Computed values

formula & space group & functional & result \\
\hline
Ni & R-3m, no. 166 & r2SCAN & volume of the conventional unit cell (hexagonal axes, 9 atoms) 94.97 Å³ \\
Au2ZnAt4 & I-42m & PBEsol & volume of the conventional unit cell 507.1 Å³; number of atoms in the cell 14; volume per atom 36.22 Å³ \\
CoMnO4 & C2/c & r2SCAN+U & volume of the conventional unit cell (Z = 4) 253.4 Å³ \\
B1 InSe & - & PBE+D3(BJ) & volume of the conventional unit cell 197.7 Å³; number of formula units Z 4; volume per atom 24.71 Å³ \\
CO$_{2}$ & Pbcn, no. 60 & PET-MAD-S 1.6+D3(BJ) (machine-learned potential) & volume of the conventional unit cell (Z = 4) 173.9 Å³ \\
LaAlS$_{3}$ (lanthanum aluminum sulfide) & Pna2$_{1}$, no. 33 & r2SCAN & volume of the conventional unit cell 1402 Å³; number of atoms in the cell 60 \\
LiSrP (lithium strontium phosphide) & P6$_{3}$/mmc, no. 194 & r2SCAN & volume of the conventional unit cell (6 atoms) 133.3 Å³ \\
CsCrSe2O6 & P63mc & PBE+U & volume of the conventional unit cell 369.8 Å³; number of formula units Z 2 \\
Hf$_{4}$Te$_{5}$S & C2/m, no. 12 & r2SCAN+rVV10 & volume of the conventional unit cell 512.0 Å³; number of formula units Z 2; volume per atom 25.60 Å³ \\
Li$_{4}$CuCl$_{5}$ (lithium copper chloride) & C2/m, no. 12 & PBEsol & volume of the conventional unit cell (Z = 2) 322.8 Å³ \\
intermetallic Li$_{2}$CdPb & Fm-3m, no. 225 & r2SCAN & volume of the conventional unit cell 314.3 Å³; number of formula units Z 4 \\
Ag2MgGeS4 & C2 & PBEsol & volume of the conventional unit cell 347.8 Å³; number of formula units Z 2 \\
cubic CsPbCl$_{3}$ & Pm-3m, no. 221 & PBEsol & volume of the conventional unit cell (5 atoms) 176.8 Å³; volume per atom 35.37 Å³ \\
MnSc$_{2}$N$_{3}$ (manganese scandium nitride) & C2/m, no. 12 & r2SCAN & volume of the conventional unit cell (12 atoms) 129.2 Å³ \\
Cd$_{3}$Hg$_{2}$S$_{4}$Se & R3m, no. 160 & PBE & volume of the conventional unit cell (hexagonal axes, 30 atoms) 812.4 Å³ \\
ThZnPN & P4/nmm, no. 129 & r2SCAN & volume of the conventional unit cell (Z = 2) 144.3 Å³ \\